Computed values

- tetragonal GaIr₂Nb (I4/mmm, tetragonal): r2SCAN meta-GGA 5d-projected local density of states at the Fermi level per eV per iridium atom 0.19, 4d-projected local density of states at the Fermi level per eV per niobium atom 0.41, 4s-projected local density of states at the Fermi level per eV per gallium atom 0.005, 4p-projected local density of states at the Fermi level per eV per gallium atom 0.089
- orthorhombic AlNOZn (Pca2₁, orthorhombic): r2SCAN meta-GGA energy separation between the two highest valence bands 0.01 eV
- rhombohedral Ca₃MnNiO₆ (R-3c, rhombohedral): r2SCAN+U opposite-spin valence band edge below the VBM 0.03 eV, E_CBM(opposite spin) − E_CBM 0.31 eV
- monoclinic O₄VZr (C2/m, monoclinic): r2SCAN+U shifted to the HSE06 gap static refractive index n(0) 2.07, ε∞ 4.27, refractive index at 589 nm 2.13, Δn(λ → ∞) 0.165, birefringence value (Δn) at λ = 589 nm 0.185, Vd 21